AlBNAs (R3m, No. 160), at a pressure of 4 GPa / rev-vdW-DF2 / V/N 12.2 A^3/atom